Q: What does r2SCAN give for HfTiSi2 (space group P4/mmm)?
A: The electronic density of states near the Fermi level (within about 0.2 eV) is 0.239 states/eV per atom, the average Fermi velocity is 3.618 10⁵ m/s, the directionally averaged bare plasma frequency is 2.203 eV, the Drude ħω_p (ab-plane component) is 2.222 eV, the c-axis Drude plasma frequency is 2.164 eV and the directionally averaged resistivity–mean free path product is 42.32 10⁻¹⁶ Ω m².

In the lab, YB2 (AlB2 type, P6/mmm) at ambient pressure shows a resistivity of 39 μΩ cm (single crystal, in the basal plane). In the lab, YB2 (P6/mmm) at ambient pressure shows a resistivity of 39 μΩ cm (298 K).
Task: estimate the PBEsol result for AlB2-type yttrium diboride (3 GPa).
Answer: phonon contribution to the basal-plane electrical resistivity at 300 K 11.64 μΩ·cm, 300 K lattice-scattering resistivity along c 14.47 μΩ·cm, dimensionless electron–phonon coupling λel-ph 0.377 and electron mean free path (EMFP) at 300 K 10.37 nm

Task: estimate the PBE+D3 result for fluorite-type strontium chloride (-4.5% strain applied along the [111] axis).
Answer: strain-induced change in total energy 5.411 meV/atom and uniaxial stress (tension positive) -1.313 GPa

Task: estimate the a calculation of effective masses (r²SCAN on HSE06's structure, without spin-orbit coupling) result for magnesium oxide (space group Fm-3m).
Answer: hole effective mass in the lightest direction 2.24 m0, effective hole mass mh* along the direction of largest mass 2.24 m0, separation ΔE between the top valence band and the next lower band at the hole band edge 0.00 eV, closest approach in energy of the next band to the lowest conduction band in the vicinity of the CBM 5.00 eV and smallest separation ΔE_min to the next band for near-edge hole states 0.00 eV

Task: estimate the r²SCAN+rVV10 result for ZnBe2CrN4 (space group I-4).
Answer: net magnetic moment μ 0.00 μB/atom

Task: estimate the r²SCAN, on the structure from HSE06 result for NaMoO3F (space group Pc).
Answer: ε∞ (r2SCAN) 3.17

Task: estimate the r2SCAN result for Cs2PdSb2 (space group I4/m).
Answer: ρ 4.44 g/cm³, E_compound − E_competing phases 112 meV/atom and atomisation energy per atom 2.63 eV per atom

Q: What does GW (G0W0 from PBE) give for ScGaAl2N4 (space group P4mm)?
A: The computed energy band gap is 1.91 eV.

Q: What does r²SCAN+rVV10 give for Ir3Te4 (space group C2/m)?
A: The ρ is 11.43 g/cm³, the atomisation energy per atom is 4.88 eV per atom and the total DOS at the Fermi energy is 0.274 per eV per atom.

Q: What does PET-OMat-S (machine-learned potential) give for Al4PSb3 (space group R3m)?
A: The average volume per atom is 27.7 Å^3/atom.

Experiment gives MnF3 (C2/c) an ordered moment of 4 μB (monoclinic, for Mn, neutron diffraction).
Task: estimate the r²SCAN+U result for manganese(III) fluoride (space group C2/c).
Answer: highest magnetic moment on any atom 3.30 Bohr magnetons and energy of the lowest non-ferromagnetic order relative to the ferromagnetic state 8 meV per magnetic atom

Task: estimate the r2SCAN result for LaPtGa3 (space group I4mm).
Answer: ρ 9.00 g/cm³, E_compound − E_competing phases 8 meV/atom, atomisation energy per atom 4.54 eV per atom and total DOS at the Fermi energy 0.43 per eV per atom

Q: What does r2SCAN give for Al2HfO5 (space group P2/m)?
A: The clamped-ion permittivity ε∞ computed with the r2SCAN functional is 2.97.

Task: estimate the r²SCAN+U result for Ba3AgCoFeO8 (space group Cm) (remark: the magnetic order is undecided).
Answer: highest magnetic moment on any atom 3.26 Bohr magnetons, saturation magnetisation μ_0M_s 0.43 T and energy of the lowest non-ferromagnetic order relative to the ferromagnetic state 0.4 meV per magnetic atom

Measurements on unstrained PtS (tetragonal, B17, P42/mmc) find an optical gap of 0.8 eV (polycrystal).
Q: What does HSE06 give for platinum(II) sulfide (space group P42/mmc) (-0.5% strain applied along the [001] axis)?
A: The computed energy band gap is 1.70 eV.

Task: estimate the HSE06 result for Ba2SnOS3 (space group Ama2).
Answer: computed smallest direct band-gap energy Eg,dir 3.87 eV

Task: estimate the RPBE+D3 result for BeTe (space group F-43m) (-1% uniaxial strain along [111]).
Answer: hole effective mass (harmonic mean over directions) 0.271 m0

Q: What does GLLB-SC give for InAl2BN4 (space group P-42m) (+2% strain applied along the [001] axis)?
A: The computed direct band gap is 3.479 eV.

Q: What does r2SCAN give for CaAu5In (space group I-4m2)?
A: The ρ is 13.47 g/cm³, the E_compound − E_competing phases is -19 meV/atom, the atomisation energy per atom is 3.55 eV per atom and the total DOS at the Fermi energy is 0.30 per eV per atom.

Q: What does r2SCAN give for alpha-aluminum hydride ((10-10) biaxial strain, ε∥ = +2%, ε⊥ = 0)?
A: The strain-induced change in total energy is 2.428 meV/atom and the average of the two in-plane principal stresses (tension taken as positive) is 2.450 GPa.

Q: What does r2SCAN give for LiCaSb (space group P-62m)?
A: The ρ is 3.72 g/cm³, the E_compound − E_competing phases is 8 meV/atom and the atomisation energy per atom is 3.17 eV per atom.

Q: What does LDA give for Al4As3P (space group P-43m)?
A: The E_form is -0.50 eV per atom.

Task: estimate the LDA result for an atomically thin sheet of NbSnS2Se2 (space group P2/m) (1L).
Answer: energy of cleavage 0.35 J/m2

Task: estimate the r²SCAN, from the elastic constants result for NaLiSb2O4 (space group P-1).
Answer: polycrystalline longitudinal sound velocity 3.07 km/s, transverse elastic wave velocity vt of the polycrystalline material 1.92 km/s and elastic Debye temperature 245 K